{"compound": "Ba6IrSb2", "space_group": "P21/c, #14", "method": "r²SCAN+rVV10", "net moment per formula unit [μB]": 1.0}
{"compound": "BaV2O6", "space_group": "C222, #21", "method": "HSE06", "net moment per formula unit [μB]": 0.00}
{"compound": "WMo2Mn5B2", "space_group": "P4/mbm, #127", "method": "r²SCAN", "net moment per formula unit [μB]": 0.75}
{"compound": "Y5Ge3", "space_group": "P63/mcm, #193", "method": "r²SCAN+rVV10", "net moment per formula unit [μB]": 0.00}
{"compound": "FeNi3", "space_group": "I4/mmm, #139", "method": "HSEsol", "net moment per formula unit [μB]": 5.50}
{"compound": "K3TaSe5", "space_group": "P63/m, #176", "method": "r²SCAN+rVV10", "net moment per formula unit [μB]": 0.00}
{"compound": "HgTe2O5", "space_group": "Pbcn", "method": "r²SCAN", "net moment per formula unit [μB]": 0.00}
{"compound": "VF2", "space_group": "P42/mnm, #136", "method": "r²SCAN+U", "net moment per formula unit [μB]": 0.00}